Computed values

Calculations on HfZr3Pd2 (P4mm) with r2SCAN yield an electrical resistivity at 300 K of 21.8 micro-ohm cm. Calculations on Ti3Nb3Al2C4 (P-3m1, No. 164) with r2SCAN yield an electrical resistivity at 300 K of 39.4 micro-ohm cm. Calculations on BiPtTe (P213) with PBEsol+SOC yield an electrical resistivity at 300 K of 48.0 micro-ohm cm. Calculations on Ru2GaAl (Fm-3m) (on the lattice of Co2GaAl) with r2SCAN yield an electrical resistivity at 300 K of 5.2 micro-ohm cm. With r2SCAN, we obtain for WPt (Pmma) (on the lattice of TaPt) an electrical resistivity at 300 K of 23.0 micro-ohm cm. Calculations on BaSr2Al2Sn2 (Immm, No. 71) with r2SCAN yield an electrical resistivity at 300 K of 82.0 micro-ohm cm. Calculations on TaNi2 (I4/mmm) with PBEsol+SOC yield an electrical resistivity at 300 K of 19.0 micro-ohm cm. Calculations on Hf2GaC (P63/mmc) with r2SCAN yield an electrical resistivity at 300 K of 19.0 micro-ohm cm. With PBEsol, we obtain for ZrTi2N3 (P-6m2) (remark: doubtful) an electrical resistivity at 300 K of 17.5 micro-ohm cm. With PBEsol, we obtain for HfPdCuIn (F-43m, No. 216) an electrical resistivity at 300 K of 25.6 micro-ohm cm. Calculations on epsilon1-Cu3Ge with PBEsol yield an electrical resistivity at 300 K of 7.4 micro-ohm cm. With PBEsol+SOC, we obtain for Mg4Ir7As6 (Im-3m, No. 229) an electrical resistivity at 300 K of 89.0 micro-ohm cm. With r2SCAN, we obtain for Sc5Se6 (C2/m) an electrical resistivity at 300 K of 35.5 micro-ohm cm. Calculations on Zr2CSb (P63/mmc) with PBEsol+SOC yield an electrical resistivity at 300 K of 23.0 micro-ohm cm. With PBEsol, we obtain for AlB2-type ZrB2 (P6/mmm) an electrical resistivity at 300 K of 4.8 micro-ohm cm. In the lab, ZrB2 (P6/mmm) shows a resistivity of 9.2 μΩ cm (298 K). Calculations on La2Rh4GaGe3 (P-4m2, No. 115) with r2SCAN yield an electrical resistivity at 300 K of 76.0 micro-ohm cm.